First-principles data

crystal	space group	method	resistivity–mean free path product along the worst axis [×10⁻¹⁶ Ω m²]
tetragonal PtGa5	#140	r2SCAN meta-GGA	51.2